Simulation summary

crystal & symmetry & method & short-range HFX fraction α_SR (tuned) [%] & Wannier function spread (tuning orbital) [Å²] \\
\hline
chalcopyrite ZGP & I-42d & an optimally tuned hybrid (PBE-based) & 21.5 & 3.05 \\
Ba(BF4)F & Pmn21 & an optimally tuned hybrid (PBE-based) & 42.1 & 0.97 \\
BaYAuSe3 & Cmcm & an optimally tuned hybrid (PBE-based) & 33.6 & 2.70 \\
KLaPdO3 & C2/m & an optimally tuned hybrid (PBE-based) & 21.0 & 1.34 \\